According to rigid-ion Morse (force field), TiO<sub>2</sub> (titanium dioxide) in P6<sub>2</sub>22 has a unit-cell volume (9 atoms) of 172.7 Å³.